Simulation summary

crystal & space group & method & result & experiment \\
\hline
cubic thallium chloride TlCl & Fm$\bar{3}$m & r2SCAN & mean electron mass 0.37 electron masses & TlCl (Pm-3m): electron mass 0.56 m_e (polaron mass, low temperature, cyclotron resonance) \\
NaCaAl4 & F-43m & r2SCAN & redness a* less yellowness b* 4 & - \\